Computed values

r2SCAN+rVV10 predicts that thallium strontium vanadium sulfide (TlSrVS₄) (P2₁/m) has a unit cell volume (14 atoms) of 363.3 Å³.
MEAM (force field) gives L12 PtFe₃ (Pm-3m) a cell volume (4 atoms) of 50.44 Å³.